DFT results

Calculations on conduction-band electrons in tetragonal sodium tetrathiophosphate with r2SCAN with spin–orbit coupling yield a thermoelectric power at 600 K and a carrier density of 1e+18 cm⁻³ of -524 uV/K, a thermoelectric power at 600 K and a carrier density of 1e+19 cm⁻³ of -328 uV/K, a thermoelectric power at 600 K and a carrier density of 1e+20 cm⁻³ of -148 uV/K and a thermoelectric power at 600 K and a carrier density of 1e+21 cm⁻³ of -46 uV/K.